[r2SCAN+rVV10 with HSE06 band edges] Ge₄Se₉ (No. 29), V(Ge) center, site 4a at 0.17 0.81 0.92 (remark: further charges may be stable): transition level ε(0/-1) measured from the VBM = 1.53 eV, transition level ε(0/-1) measured down from the CBM = 0.75 eV, transition level ε(-1/-2) measured from the VBM = 1.55 eV, transition level ε(-1/-2) measured down from the CBM = 0.73 eV
[DD-RSH-CAM] Cu₂HfSe₃ (No. 12), Cuᵢ center: transition level ε(+1/0) measured from the VBM = 1.41 eV, transition level ε(+1/0) measured down from the CBM = 0.06 eV
[HSE06] SrGa₂Ge₂O₈ (No. 14), N(O) center, site 4e at 0.26 0.63 0.0 (remark: further charges may be stable): transition level ε(+3/+2) measured from the VBM = 1.11 eV, transition level ε(+3/+2) measured down from the CBM = 4.04 eV, transition level ε(+2/0) measured from the VBM = 1.35 eV, transition level ε(+2/0) measured down from the CBM = 3.80 eV, transition level ε(0/-1) measured from the VBM = 3.06 eV, transition level ε(0/-1) measured down from the CBM = 2.08 eV
[r2SCAN with HSE06 band edges] skutterudite Co₂Ge₃S₃, Hᵢ center: transition level ε(+1/-1) measured from the VBM = 0.24 eV, transition level ε(+1/-1) measured down from the CBM = 0.95 eV
[HSE06] TaON (No. 12), C(O) center, site 4i at 0.36 0 0.79 (remark: further charges may be stable): transition level ε(+4/-2) measured from the VBM = 2.07 eV, transition level ε(+4/-2) measured down from the CBM = 1.31 eV
[r2SCAN with HSE06 band edges] Ca3HfZr2N6 (C2/m), C on N's site, site 4i at 0.17 0 0.06 (remark: further charges may be stable): transition level ε(0/-1) measured from the VBM = 0.60 eV, transition level ε(0/-1) measured down from the CBM = 0.81 eV
[r2SCAN+rVV10 with HSE06 band edges] Cs2CdSn3Se8 (P212121), Al on Sn's site, site 4a at 0.23 0.43 0.98 (remark: further charges may be stable): transition level ε(0/-1) measured from the VBM = 0.75 eV, transition level ε(0/-1) measured down from the CBM = 1.27 eV
[r2SCAN+rVV10 with HSE06 band edges] Ba₂GeTe₂Se₂ (No. 11), V(Ge) center: transition level ε(+2/+1) measured from the VBM = 0.40 eV, transition level ε(+2/+1) measured down from the CBM = 1.16 eV, transition level ε(+1/0) measured from the VBM = 0.57 eV, transition level ε(+1/0) measured down from the CBM = 0.99 eV, transition level ε(0/-2) measured from the VBM = 1.02 eV, transition level ε(0/-2) measured down from the CBM = 0.53 eV
[DD-RSH-CAM] HfAs2O7 (P21/c), interstitial As (remark: further charges may be stable): transition level ε(+3/+2) measured from the VBM = 4.09 eV, transition level ε(+3/+2) measured down from the CBM = 4.78 eV, transition level ε(+2/+1) measured from the VBM = 5.10 eV, transition level ε(+2/+1) measured down from the CBM = 3.78 eV, transition level ε(+1/0) measured from the VBM = 5.53 eV, transition level ε(+1/0) measured down from the CBM = 3.35 eV
[r2SCAN with HSE06 band edges] tetragonal PbTiO₃, V(O) center, site 1b at 0.5 0.5 0.84 (remark: further charges may be stable): transition level ε(+2/0) measured from the VBM = 2.43 eV, transition level ε(+2/0) measured down from the CBM = 0.63 eV
[HSE06] ordered Hf₀.₅Zr₀.₅O₂ (No. 115), V(O) center, site 2g at 0 0.5 0.2 (remark: further charges may be stable): transition level ε(+2/0) measured from the VBM = 4.67 eV, transition level ε(+2/0) measured down from the CBM = 1.29 eV
[HSE06] CdBeS₂ (No. 33), Li(Be) center (remark: further charges may be stable): transition level ε(+1/-1) measured from the VBM = 0.46 eV, transition level ε(+1/-1) measured down from the CBM = 3.14 eV